crystal  space group  theory  result
SbAsTe3  #62  r²SCAN + spin-orbit coupling  valence-band spin-splitting energy 0.00 meV; valence-band spin-splitting constant 0.00 eV Å; CB spin splitting 0.00 meV; CB spin-splitting coefficient α 0.00 eV Å
CoRb3O4  #44  r²SCAN + spin-orbit coupling  valence-band spin-splitting energy 0.00 meV; CB spin splitting 1 meV